Computed values

InAl$_2$AsSb$_2$ (Imm2) by WC → hole conductivity effective mass (directional harmonic mean) 0.122 mₑ, G$_{VRH}$ 28.56 GPa, Young's modulus E in the Hill approximation 72.94 GPa, ν$_{VRH}$ 0.277, calculated Vickers hardness (empirical relation) 4.312 GPa
Mg$_2$Ga$_2$S$_5$, 2D form, two layers, parallel, S over a deeper S by HISS → calculated minimum direct band gap 2.983 eV
Cu$_7$Mn$_{11}$O$_{24}$ (P1) by r2SCAN+U → mean atomic volume 10.4 Å³ per atom
brucite magnesium hydroxide, conduction-band electrons by HSE06 with spin–orbit coupling → Seebeck coefficient (1e+18 cm⁻³ doping, 600 K) -481 μV/K, Seebeck coefficient (1e+19 cm⁻³ doping, 600 K) -286 μV/K, Seebeck coefficient (1e+20 cm⁻³ doping, 600 K) -115 μV/K
Sn$_2$VF$_6$ (C2/m) by r2SCAN+U+rVV10 → calculated E$_g$ (1L) 1.77 eV, calculated minimum direct band gap of the monolayer 1.86 eV, calculated monolayer band gap with spin-orbit coupling 1.75 eV
CoIrPd (Pmmn) by r2SCAN → Co–Ir nearest-neighbor distance 2.61 Å, Co–Pd nearest-neighbor distance 2.66 Å
CuFeAu2O6 (C2/c) by r2SCAN+U → mean atomic volume 11.6 Å³ per atom
La$_2$MgSnO$_6$ (R$\bar{3}$), valence-band holes by r2SCAN with spin–orbit coupling → Seebeck coefficient (1e+18 cm⁻³ doping, 300 K) 764 μV/K, Seebeck coefficient (1e+19 cm⁻³ doping, 300 K) 565 μV/K, Seebeck coefficient (1e+20 cm⁻³ doping, 300 K) 368 μV/K, Seebeck coefficient (1e+21 cm⁻³ doping, 300 K) 173 μV/K
Mg$_3$Hf$_2$ZrN$_6$ (C2/m), at 600 K by r2SCAN → third-order force as a percentage of the second-order force for classical thermal displacements 16, 4ph percentage of the scattering rate of heat-carrying modes 12, percentage contribution of tunneling to thermal conductivity 11
TiNbMn$_2$ (Fm$\bar{3}$m) by r2SCAN (remark: metallic, and in good metals electrons carry most of the heat) → Pugh ratio (K/G) 2.40, longitudinal wave velocity 6.16 km/s, shear-wave speed c$_s$ 3.19 km/s, average sound velocity 3.57 km/s, Debye characteristic temperature 444 K, minimum lattice thermal conductivity 1.2 W m-1 K-1
(010) LaVOSe$_2$ surface (C2/m), 5.8 Å film by HSE06 → maximum local spin moment 2.605 Bohr magnetons
NiPdPtIn (F$\bar{4}$3m) by r2SCAN → unscreened intraband plasma energy 3.91 eV, lowest plasmon frequency 17.98 eV, −ε$_1$/ε$_2$ at 633 nm 0.05, fraction of incident sunlight absorbed by an opaque specimen 38 %, light transmittance τ$_v$ of a 10 nm layer 26 %, average imaginary part of the interband relative permittivity (800–2500 nm) 45
ordered Hg$_{0.25}$Cd$_{0.75}$S$_{0.75}$Te$_{0.25}$ (P3m1), on the lattice of HgMg3S3Te by PBEsol → G$_{VRH}$ 11.56 GPa, Young's modulus E in the Hill approximation 32.85 GPa, C$_{11}$ 88.22 GPa, C$_{12}$ 65.26 GPa, C$_{13}$ 56.30 GPa, C$_{33}$ 95.07 GPa
amorphous Fe$_{0.56}$Ta$_{0.16}$Si$_{0.12}$B$_{0.16}$ by r2SCAN (remark: a learned potential made the glass; this method failed its lab check) → vibrational contribution to the thermal conductivity at 300 K 0.61 W m-1 K-1
BiTa7O19 (P-6c2), Cl on O's site, site 12l at 0.1 0.38 0.06, in the growth that favours it most by r2SCAN with HSE06 band edges (remark: further charges may be stable) → formation energy (charge +1, Fermi level at VBM) -1.88 eV
beta-NaCaAlF$_6$, valence-band holes by r2SCAN with spin–orbit coupling (remark: The holes are so heavy that they may hop rather than move in bands, which the calculation assumes) → max. power factor/τ (T = 300 K) 2.3 ×10¹⁰ W/(m K² s), max. power factor/τ (T = 600 K) 2.4 ×10¹⁰ W/(m K² s), max. power factor/τ (T = 900 K) 2.6 ×10¹⁰ W/(m K² s)
YAu$_2$ZnGa$_2$ (P$\bar{3}$m1) by r2SCAN (remark: metallic, and in good metals electrons carry most of the heat) → Pugh ratio (K/G) 4.79, longitudinal wave velocity 3.56 km/s, shear-wave speed c$_s$ 1.44 km/s, average sound velocity 1.63 km/s, Debye characteristic temperature 183 K, minimum lattice thermal conductivity 0.51 W m-1 K-1
Ba$_8$MgGa$_2$ (Imm2) by r2SCAN → heat of formation -0.16 eV atom⁻¹
Ag5Hg4P8Cl5 (C2/m) by r2SCAN → modulus of rigidity (G) 21.1 GPa, Young's modulus E 56.5 GPa, ν 0.34, D$_{calc}$ 6.00 g/cm3, bulk modulus under hydrostatic loading 58.4 GPa, Ranganathan–Ostoja-Starzewski anisotropy index 1.2
NiGe(101)/K$_2$O(111) interface by r2SCAN+rVV10 (remark: this method failed a lab check: work of separation) → ideal work of separation (W$_{sep}$) 0.583 J/m²
Zr$_3$Ni$_4$Al$_2$ (C2/m) by r2SCAN → zirconium 4d density of states at the Fermi energy per eV per zirconium atom 1.03, nickel 3d density of states at the Fermi energy per eV per nickel atom 0.47, aluminum 3p density of states at the Fermi energy per eV per aluminum atom 0.43
V2CuAl (P21/m), (001) surface, ending in CuAl over 2 V by r2SCAN → mean of the two principal surface stresses (tension positive) 2.6 N/m
Tl$_3$YSc$_2$Te$_6$ (C2/m) by r2SCAN+rVV10 → formation energy relative to the convex hull 5 meV/atom, cohesive energy 4.03 eV atom⁻¹, D$_{calc}$ 6.71 g/cm3, formation energy with SOC -1.090 eV atom⁻¹
copper germanate (P2$_1$/c), at 600 K by r2SCAN → median phonon mean free path for heat conduction 19 nm, median group velocity v$_g$ of the heat carriers 3.0 km/s, median relaxation time τ of the heat carriers 5.8 ps
Y$_2$Zn$_2$Te (P$\bar{6}$m2) by r2SCAN → reflectance trough wavelength 530 nm, reflectivity at the dip 24 %
HfZr2Pd4As4 (Pm) by v2-sregTM → reflectance at 589 nm 51.65 %, refractive index at 589 nm 3.695, imaginary refractive index (589 nm) 2.920, refractive index at 193 nm 1.910, imaginary refractive index (193 nm) 1.989
tetradymite-type Bi$_2$Te$_2$Se (R$\bar{3}$m), Te$_\text{Se}$ defect, in the growth that favours it most by r2SCAN+rVV10 with HSE06 band edges → formation energy (charge 0, Fermi level at VBM) 0.15 eV
GaGeSb2 (R-3m) by WC → density of states N(E) averaged over approximately E$_F$ ± 0.2 eV 0.510 states/eV per atom, avg. Fermi velocity v$_F$ 11.08 10⁵ m/s
RbTl2VF6 (P21/c) by r2SCAN+U → magnetic ordering (Curie) temperature 0.46 K, mean-field ordering temperature 0.58 K, T$_{CW}$ 0.58 K, total magnon bandwidth W$_{mag}$ 0.24 meV, stiffness constant D in the magnon dispersion E = Dq² 1.0 meV Å², exchange stiffness 0.00 pJ/m
La$_2$AuAl$_3$ (P6$_3$/mmc) by r2SCAN → optical absorption per unit volume of a small spherical particle in water between 400 and 700 nm 14 μm²/μm³, optical absorption per unit volume of a small spherical particle in water between 700 and 1350 nm 4.7 μm²/μm³
YScMg3 (P-1) by r2SCAN → mean net atomic charge of Y from Bader analysis 0.86 e, mean net atomic charge of Sc from Bader analysis 0.12 e, mean net atomic charge of Mg from Bader analysis -0.32 e
Ni(111)/B(10$\bar{1}$1) interface by r2SCAN+rVV10 → shortest distance across the interface 2.00 Å